PBEsol+DMFT gives 1T-vanadium(IV) sulfide (P3̄m1) ((101̄0)-plane biaxial strain: -0.5%) a largest screened d-shell local moment in the paramagnetic phase of 0.358 Bohr magnetons, a maximum equal-time d-shell moment of 1.819 Bohr magnetons and a mass enhancement m*/m of 1.355. PBEsol+DMFT predicts that a neutral Ba vacancy in Ba2LaRuO6 (R-3) (30-atom cell) (remark: not the ground state) has a largest screened d-shell local moment in the paramagnetic phase of 2.318 Bohr magnetons and a maximum equal-time d-shell moment of 2.651 Bohr magnetons.